Computed values

Within vdW-DF3-opt1, In₃GaP₃Sb (Amm2, no. 38) is found to have a unit cell volume (16 atoms) of 421.3 Å³.
Within r2SCAN meta-GGA, Y6RhSe3S2 (C2/m) is found to have a unit cell volume (Z = 2) of 555.8 Å³.
Within HSE06 hybrid DFT, LaAgTiO₄ (P4/nmm, no. 129) is found to have a unit cell volume (Z = 2) of 186.7 Å³.
Within r²SCAN+D3(BJ)-ATM, Rh2O3(II)-type Ga₂O₃ is found to have a unit cell volume of 186.7 Å³, a number of atoms in the cell of 20 and a volume per atom of 9.334 Å³.
VSnSe₄ (P2/m, no. 10) was studied in PBE+D3(BJ), where its unit cell volume (Z = 1) equals 134.2 Å³.
MnCo₂Ir (Pmmm, no. 47) was studied in r2SCAN meta-GGA, where its unit cell volume equals 934.8 Å³, its number of atoms in the cell equals 76 and its volume per atom equals 12.30 Å³.
Na₄Au₂PBi (Amm2, no. 38) was studied in HISS, where its unit cell volume equals 393.2 Å³ and its number of formula units Z equals 2.
Within r2SCAN meta-GGA, HfZrSe (P4/nmm) is found to have a unit cell volume (Z = 2) of 126.0 Å³.
Ba2LaPt (P4/nmm) was studied in r2SCAN meta-GGA, where its unit cell volume (Z = 2) equals 368.0 Å³.
BaDy₂NiO₅ (Immm, no. 71) was studied in DFT (PBE), where its unit cell volume (18 atoms) equals 249.5 Å³.
Ti₃CoS₆ (R3̄, no. 148) was studied in DFT (PBEsol), where its unit cell volume (hexagonal axes) equals 467.7 Å³ and its number of atoms in the cell equals 30.
Sn₈Si₄TeSe₅S₁₀ (P1, no. 1) was studied in r²SCAN+rVV10, where its unit cell volume equals 732.8 Å³ and its number of formula units Z equals 1.
Cs₈PdSn₇I₈O₄₈ (P312, no. 149) was studied in r²SCANh, where its unit cell volume equals 1308 Å³ and its number of formula units Z equals 1.
Within r2SCAN meta-GGA, Ta4VRu3 (Pmmm) is found to have a unit cell volume of 124.7 Å³, a number of atoms in the cell of 8 and a volume per atom of 15.59 Å³.
Within r2SCAN meta-GGA, SrPd2Sb2 (P4/nmm) is found to have a unit cell volume (Z = 2) of 234.6 Å³.
Within PET-OMAD-S (machine-learned potential), chalcopyrite ZnSiAs₂ (I4̄2d, no. 122) is found to have a unit cell volume of 342.2 Å³ and a number of formula units Z of 4.
Ca₁₅CdAl₂₄O₅₂ (R3m, no. 160) was studied in r2SCAN meta-GGA, where its unit cell volume (hexagonal axes, Z = 3) equals 4071 Å³.
Within DFT-LDA, Al₃GaSb₂As₂ (Cmm2, no. 35) is found to have a unit cell volume of 402.7 Å³ and a number of atoms in the cell of 16.
Within HSE06 hybrid DFT, Mn₄Pt₂CuAg (C222, no. 21) (remark: not the ground state) is found to have a unit cell volume (16 atoms) of 250.7 Å³ and a volume per atom of 15.67 Å³.
GaBiO4 (Cmmm) was studied in MACE-MPA-0 (machine-learned potential), where its unit cell volume (Z = 2) equals 149.2 Å³ and its volume per atom equals 12.44 Å³.
Within DFT (PBEsol), ZrHfSi (I4/mmm) is found to have a unit cell volume (12 atoms) of 224.6 Å³.
CoPtNiSi3 (R3m) was studied in r2SCAN meta-GGA, where its unit cell volume (hexagonal axes, 18 atoms) equals 242.5 Å³.
Within r²SCAN+rVV10, Y2GeTe4 (C2) is found to have a unit cell volume of 2732 Å³ and a number of atoms in the cell of 84.
Zr₂TiN₃ (P3̄m1, no. 164) was studied in DFT (PBEsol), where its unit cell volume equals 65.83 Å³ and its number of atoms in the cell equals 6.
Ca₆N₂SbAs (Fm3̄m, no. 225) was studied in DFT (PBE), where its unit cell volume equals 897.9 Å³, its number of atoms in the cell equals 40 and its volume per atom equals 22.45 Å³.
Within BLYP, gamma-Ag₂WO₄ is found to have a unit cell volume (56 atoms) of 894.3 Å³.
Within PBE+U, VMn₃O₆ (Cmmm, no. 65) is found to have a unit cell volume (Z = 2) of 222.2 Å³.
Within r2SCAN meta-GGA, KLiBeO₂ (C2/c, no. 15) is found to have a unit cell volume of 202.8 Å³, a number of formula units Z of 4 and a volume per atom of 10.14 Å³.
Within r2SCAN meta-GGA, NbW₄ (I4/mmm, no. 139) is found to have a unit cell volume of 162.6 Å³, a number of atoms in the cell of 10 and a volume per atom of 16.26 Å³.
KGaSnSeS₃ (P1, no. 1) was studied in DFT-LDA, where its unit cell volume (7 atoms) equals 185.2 Å³.
Ba₃H₂S₂Br₄ (R3m, no. 160) was studied in r²SCAN+rVV10, where its unit cell volume (hexagonal axes, 33 atoms) equals 1020 Å³.
Ca₂MnIn₂As₂Te₂ (P6₃/mmc, no. 194) was studied in r²SCAN+rVV10, where its unit cell volume (Z = 2) equals 488.9 Å³.